Simulation summary

crystal & symmetry & system & functional & electronic heat capacity coefficient γ [mJ/(mol K²)] \\
\hline
NiSeS & P213 & - & PBEsol+DMFT & 8.730 \\
Co3Ga & Pm-3m & +2% biaxial strain in the (001) plane, other dimensions held & PBEsol+DMFT & 61.92 \\
ordered Ni$_{5}$SiSe$_{0.5}$S$_{1.5}$ & Amm2, orthorhombic & - & PBEsol+DMFT & 12.816 \\
NbAuAl & I4mm & - & PBEsol+DMFT & 5.358 \\
NiTaTe$_{2}$ & Pmna, orthorhombic & - & PBEsol+DMFT & 4.608 \\
InTi$_{2}$HfC & P4/mmm, tetragonal & - & PBEsol+DMFT & 11.310 \\
NiPtMoMn & Pmmm, orthorhombic & - & PBEsol+DMFT & 30.388 \\
ordered LaNiSn$_{0.5}$Si$_{0.5}$As & P4mm, tetragonal & (001) biaxial strain, ε = -1% & PBEsol+DMFT & 5.852 \\